First-principles data

Compound, Symmetry, Functional, Distance to the convex hull [meV atom⁻¹], E_coh per atom [eV/atom], Electronic density of states at the Fermi level N(EF) [per eV per atom], γ_bare [mJ/(mol K²)], Density ρ [g/cc], E_form (SOC) [eV/atom]
Y-Pt-Ag compound Y₆PtAg₅, #65, r²SCAN, 5, 4.22, 0.57, 16.2, 7.54, -0.492